DFT results

formula & space group & method & remark & result \\
\hline
Ge$_{3}$Sb$_{2}$S$_{3}$Te$_{3}$ & Cm, no. 8 & PBEsol & - & unit cell volume (Z = 2) 569.9 Å³ \\
half-Heusler HfCoSb & F-43m & r2SCAN & - & conventional cell volume (12 atoms) 218.3 Å³ \\
Aurivillius-phase BaBi$_{2}$Ta$_{2}$O$_{9}$ & I4/mmm, no. 139 & r2SCAN & - & unit cell volume 383.9 Å³; number of atoms in the cell 28 \\
TiSiC$_{2}$ & R3m, no. 160 & PET-OMAD-S (machine-learned potential) & - & unit cell volume (hexagonal axes) 146.7 Å³; number of formula units Z 3 \\
In3P2As & C2221 & PBE & - & unit-cell volume (Z = 4) 658.7 Å³ \\
YZn$_{2}$O$_{6}$ & P$\bar{3}$1m, no. 162 & PBEsol & - & unit cell volume 106.1 Å³; number of atoms in the cell 9; volume per atom 11.79 Å³ \\
CaZrTi2O7 & C2 & MACE-MPA-0 (machine-learned potential) & - & unit cell volume (22 atoms) 320.9 Å³ \\
Sn$_{2}$Si$_{5}$ & R3m, no. 160 & GFN1-xTB (tight binding) & - & unit cell volume (hexagonal axes, 42 atoms) 1041 Å³; volume per atom 24.78 Å³ \\
Fr$_{2}$Cs$_{6}$Te$_{3}$Se & Fmm2, no. 42 & PET-MAD-S 1.6 (machine-learned potential) & - & unit cell volume (48 atoms) 2752 Å³; volume per atom 57.33 Å³ \\
PdV & Pm-3m & r2SCAN & - & unit cell volume (Z = 1) 29.97 Å³ \\
chalcopyrite CdSnAs2 & I-42d & PBE+D3(BJ) & - & cell volume 450.3 Å³; number of formula units Z 4 \\
Ba$_{2}$SnO$_{4}$ & Pnma, no. 62 & SevenNet-0 (machine-learned potential) & - & volume of the conventional unit cell (28 atoms) 558.8 Å³ \\
Sc$_{2}$GaAlN$_{4}$ & P4/mmm, no. 123 & PBEsol & - & volume of the unit cell 81.37 Å³; number of formula units Z 1 \\
CoCuAg$_{8}$ & Cmmm, no. 65 & HSE06 & not the ground state & unit cell volume (20 atoms) 334.7 Å³ \\
LaY$_{5}$N$_{6}$ & C2/m, no. 12 & r2SCAN & - & cell volume 368.0 Å³; number of formula units Z 2; volume per atom 15.33 Å³ \\
BaPo & Fm$\bar{3}$m, no. 225 & HSE06 & - & unit cell volume (8 atoms) 370.5 Å³; volume per atom 46.31 Å³ \\